DFT results

Ta$_{2}$WB$_{4}$ in No. 71; DFT-PBEsol; D(E) averaged from about 0.2 eV below to about 0.2 eV above E$_{F}$ 0.307 states/eV per atom; Hill shear modulus 210.4 GPa; isotropic Young's modulus in the Voigt–Reuss–Hill (VRH) scheme 517.8 GPa; ν (Hill average) 0.230; v$_{L}$ (polycrystal) 6.558 km/s; transverse sound velocity v$_{t}$ of the polycrystalline aggregate 3.882 km/s
Co$_{5}$Ni$_{3}$ in No. 119; DFT-r2SCAN; ΔH$_{f}$ -0.03 eV/atom
MgGeZn2S4 in Pmm2; r²SCAN+rVV10; ΔH$_{f}$ -0.82 eV/atom
FeTi$_{3}$S$_{6}$ in No. 148; DFT-r2SCAN; ΔH$_{f}$ -1.40 eV/atom
alpha-CsHF$_{2}$(101) surface, a half-occupied layer of Cs termination above F; DFT-r2SCAN; isotropic part of the surface stress tensor (positive for tension) 0.1 N/m
CaCuO2 in P4/mmm, Ca migration by the vacancy mechanism, charge: 2, path: the easiest; HSE06 on a learned potential's paths; E$_{m}$ 1.42 eV
Ba$_{2}$Au$_{2}$Sn in No. 71, (100) plane strained biaxially by -1.5%; LDA (VWN); D(E) averaged from about 0.2 eV below to about 0.2 eV above E$_{F}$ 0.375 states/eV per atom
Ga$_{2}$Sn$_{2}$O$_{7}$(11$\bar{2}$) surface in No. 15; DFT-r2SCAN; E$_{vac}$ − E$_{VBM}$ 7.50 eV
KRh$_{2}$SbP in No. 107; DFT-r2SCAN; Sb 5p electron count per atom (filled states) 3.5; barycentre of the filled part of the Sb 5p band referenced to the Fermi energy -3.58 eV; P 3p electron count per atom (filled states) 3.6; barycentre of the filled part of the P 3p band referenced to the Fermi energy -4.59 eV
Ru$_{5}$Al$_{6}$Ge in No. 71; DFT-r2SCAN; real relative permittivity (n² − k²) at 633 nm 2.1; imaginary relative permittivity (2nk) at 633 nm 22
Cs$_{2}$AuBr in No. 123, neutral missing Br atom (VBr), at the Br-rich extreme; r²SCAN+rVV10; formation energy 4.22 eV
tetragonal Ir$_{3}$Si (101) deposited on cubic Au (111); r²SCAN+rVV10; interfacial work of separation 2.75 J/m2; d$_{min}$ (film–substrate) 2.52 Å; contact potential -0.0453 eV
CaAgScS$_{3}$ in No. 11; DFT-r2SCAN; total (electronic + ionic) dielectric constant 21.8
Ca2PdGe3 in P6/mmm; DFT-r2SCAN; density of states at the Fermi energy 0.21 per eV per atom
TiNbV$_{2}$N$_{4}$ in No. 123, (110) plane strained biaxially by -1%; MVS; D(E) averaged from about 0.2 eV below to about 0.2 eV above E$_{F}$ 0.689 states/eV per atom
Al$_{2}$Sn$_{2}$S$_{5}$ in No. 33; DFT-r2SCAN; cell volume per atom 24.2 Å3/atom